Calculated properties

Compound & Symmetry & Theory & Remark & Result \\
\hline
Cu$_{3}$ZnTi$_{24}$Se$_{48}$I & Pm & r²SCAN+rVV10 & - & unit cell volume 1822 Å³; number of formula units Z 1 \\
Ag$_{2}$HgGeSe$_{3}$S & Pmn2$_{1}$ & r²SCAN+rVV10 & - & cell volume V (16 atoms) 403.5 Å³ \\
SnPtSSe$_{3}$ & Pm & PBE+D3(BJ) & - & unit-cell volume (6 atoms) 130.6 Å³ \\
ZnFeAlO$_{4}$ & Imma & PBE+U & - & conventional cell volume (Z = 4) 292.3 Å³; volume per atom 10.44 Å³ \\
SrFe$_{2}$O$_{6}$ & P$\bar{3}$1m & LDA+U & not the ground state & cell volume V 107.0 Å³; number of formula units Z 1 \\
Li$_{4}$O & P$\bar{3}$m1 & r²SCAN & - & unit cell volume 1099 Å³; number of formula units Z 16 \\
ZrRuAl2 & Cmcm & GGA-PBEsol & - & cell volume V (Z = 4) 267.1 Å³ \\
O3-sodium nickel dioxide & R$\bar{3}$m & GGA-PBEsol & - & unit cell volume (hexagonal axes) 116.8 Å³; number of formula units Z 3 \\
SrLi2O2 & I41/amd & r²SCAN & - & unit cell volume (Z = 4) 273.1 Å³ \\
La$_{2}$SbSe & P4/mmm & SevenNet-0 (machine-learned potential) & - & volume of the unit cell (4 atoms) 128.4 Å³ \\
sodium bromide & Pm$\bar{3}$m & GGA-PBE & - & conventional cell volume 52.01 Å³; number of formula units Z 1 \\
In$_{2}$Ga$_{2}$PSbAs$_{2}$ & Pm & r²SCAN & - & conventional cell volume 210.6 Å³; number of formula units Z 1; volume per atom 26.33 Å³ \\